- Al4 In1 N2 P3 (R3m), +3% biaxial (10-10) strain at constant perpendicular cell length: HSE06 hybrid DFT calculated smallest direct gap 0.231 eV, energy relative to the unstrained cell 24.48 meV/atom, mean in-plane stress, positive in tension 7.111 GPa
- Br3 Co1 (C2/m): PBE0 calculated smallest direct gap 3.293 eV